DFT results

Q: What does DFT-r2SCAN give for the (100) surface of scandium titanium germanide Sc2Ti3Ge4 [P2_1/c, No. 14]?
A: The specific surface energy is 1.47 J/m^2.

Q: What does DFT-r2SCAN give for the (100) surface of Ga3In8MgN8Ni28 [Pm, No. 6] (spin-unpolarized)?
A: The specific surface energy is 1.25 J/m^2.

Q: What does PET-MAD-S 1.6 (machine-learned potential) give for the (110) surface of titanium gallium carbide Ti3GaC [C2/m, No. 12] (t_film = 11.8 Å)?
A: The specific surface energy is 2.62 J/m^2.

Task: estimate the DFT-r2SCAN result for the (110) surface of V-phase Nb4Ni4Si7 (spin-unpolarized).
Answer: specific surface energy 2.01 J/m^2